Computed values

Q: What does DFT-r2SCAN give for Ag₃BaMg₂ in Cmcm, No. 63?
A: The lightness (L*) is 86, the CIELAB red-green coordinate a* is 2, the color parameter b* is 2 and the C* (CIELAB color) is 2.

Q: What does DFT-r2SCAN give for Am₂LiO₆Ru in P2₁/c, No. 14?
A: The number of electrons in occupied 6d states per Am atom is 1.2, the occupied Am 6d band center relative to the valence band maximum is -4.60 eV, the number of electrons in occupied 5f states per Am atom is 6.1, the occupied Am 5f band center relative to the valence band maximum is -0.94 eV, the number of electrons in occupied 4d states per Ru atom is 5.7 and the occupied Ru 4d band center relative to the valence band maximum is -4.62 eV.

Task: estimate the r2SCANh result for CuO₆V₂ in P2₁/c, No. 14.
Answer: E_f -2.11 eV/atom

Q: What does r2SCAN+rVV10 shifted to the HSE06 gap give for Cd₂Cs₂SeTe₂ in C2/m, No. 12?
A: The refractive index (589 nm, 18° from c) is 2.49, the principal refractive index at 589 nm (14° from a) is 2.60 and the refractive index at 589 nm for light polarized along b is 2.69.

Task: estimate the r2SCAN+rVV10 result for CdO(100) [Fm-3m] with a ScAlN₂(010) [Pmc2₁] [wurtzite (10-10)] overlayer.
Answer: interface separation energy 1.76 J/m², d_min (film–substrate) 2.13 angstrom and interface dipole (ID) -0.206 eV

Q: What does DFT-r2SCAN give for Li2CdSb in Fm-3m?
A: The volume-normalized absorption cross section of a small nanosphere in water (400–700 nm) is 11 μm²/μm³ and the volume-normalized absorption cross section of a small nanosphere in water (700–1350 nm) is 11 μm²/μm³.

Task: estimate the r2SCAN+rVV10 result for the (001) surface of CuIn2AsTe2 in I-4m2.
Answer: surface ionization energy 4.89 eV

Task: estimate the DFT-HSE06 result for Br₂HPa in R3m, No. 160.
Answer: calculated bandgap energy 0.20 eV

Q: What does DFT-r2SCAN give for As₂W(010) in C2/m, No. 12 (9.9 Å film)?
A: The electron work function is 4.84 eV.

Task: estimate the r2SCANh result for C in Ia-3, No. 206.
Answer: calculated direct gap Eg^dir 3.40 eV and theoretical density 3.61 g/cm^3
In experiments on C (diamond, Fd-3m), the smallest direct gap is 7.4 eV (single crystal, 300 K, type IIa, optical). In experiments on C (lonsdaleite, P63/mmc), the density is 3.51 g/cm³.

Q: What does r2SCAN + spin-orbit coupling give for C21H13CdNO4 in P-1?
A: The valence-band spin-splitting energy is 0.00 meV, the spin-splitting parameter α of the valence band is 0.00 eV Å, the magnitude of the conduction-band spin splitting is 0.00 meV and the conduction-band spin-splitting coefficient α is 0.00 eV Å.

Task: estimate the DFT-HSE06 result for Hᵢ–Oᵢ in A-La₂O₃.
Answer: net spin moment at charge +1 0 μ_B and net spin moment at charge -1 0 μ_B

Task: estimate the r2SCAN+rVV10 result for ordered RbSr₀.₅Ca₀.₅As in P-4m2, No. 115.
Answer: ΔE_hull 26 meV atom⁻¹, cohesive energy 2.99 eV/atom and theoretical density 3.39 g/cm^3

Task: estimate the DFT-r2SCAN result for CeNpPSe in R3m.
Answer: modulus of the Ce atomic spin moment with SO coupling 0.95 μ_B and modulus of the Np atomic spin moment with SO coupling 3.54 μ_B

Q: What does DFT-HSE06 give for Al2Ga2P2AsSb in Pmm2?
A: The calculated smallest valence-to-conduction band gap at the same k-point is 1.300 eV.

Task: estimate the DFT-r2SCAN result for Al₃TiZr₂ in R-3m, No. 166.
Answer: E_f -0.50 eV/atom

Q: What does r2SCAN and r2SCAN+rVV10 give for AuCsS in Cmcm, No. 63?
A: The maximum polar-mode LO frequency ωLO is 340 cm-1.

Q: What does vdW-DF-cx give for BiGeO₆Sb in P312, No. 149?
A: The magnetic moment is 0.00 μB per atom.

Q: What does DFT-r2SCAN give for α-Y2Si2O7 in P-1?
A: The percent change in lattice parameter a per 1% change in volume is 0.29, the per cent change in b-axis length for a unit-cell volume change of 1 per cent is 0.33 and the percentage change in lattice constant c for a volume change of 1% is 0.38.

Task: estimate the r2SCAN+rVV10 result for C4H6N4O4 in P-1.
Answer: average Bader volume of C 5.7 Å3, average Bader volume of H 2.4 Å3, average Bader volume of O 15.6 Å3 and average Bader volume of N 13.5 Å3

Q: What does DFT-r2SCAN give for AgInMgPt in F-43m, No. 216 (remark: metallic, and in good metals electrons carry most of the heat)?
A: The electronic contribution to the thermal conductivity at 300 K (Wiedemann–Franz law) is 97 W m-1 K-1, the K/μ is 3.58, the compressional wave velocity is 3.89 km s⁻¹, the shear wave velocity is 1.75 km s⁻¹, the average acoustic velocity is 1.98 km s⁻¹, the ΘD is 227 K and the amorphous limit of the lattice thermal conductivity is 0.61 W m-1 K-1.

Task: estimate the DFT-r2SCAN result for Nb₄Ta₂W in P-1, No. 2.
Answer: number of electrons in occupied 5d states per Ta atom 4.0, Ta 5d-band center vs. EF (occupied states) -1.78 eV, number of electrons in occupied 4d states per Nb atom 4.3, Nb 4d-band center vs. EF (occupied states) -1.73 eV, number of electrons in occupied 5d states per W atom 4.9 and W 5d-band center vs. EF (occupied states) -2.03 eV

Q: What does r2SCAN + spin-orbit coupling give for ZrTi2Ni2Pd2As4 in Pm (remark: The undoped crystal's own electrons and holes change the coefficient by 10 μV/K or more up to 10²⁰ per cm³ at 300 K, up to 10²¹ at 600 K and up to 10²¹ at 900 K, and the second set's often at heavier doping and lower temperature too. Those values, of which some even have their sign reversed, hang on the overlap, and on giving electrons and holes the same relaxation time. r2SCAN can close a real gap. HSE06 gives these bands no gap)?
A: The undoped conductivity σ divided by scattering time τ at 300 K is 12 ×10¹⁸ per Ω m s, the undoped conductivity σ divided by scattering time τ at 600 K is 18 ×10¹⁸ per Ω m s and the undoped conductivity σ divided by scattering time τ at 900 K is 23 ×10¹⁸ per Ω m s.

Task: estimate the DFT-r2SCAN result for AgCa₃Mg₅ in P-62m, No. 189.
Answer: average Bader volume of Ca 17.6 Å3, average Bader volume of Mg 29.8 Å3 and average Bader volume of Ag 49.5 Å3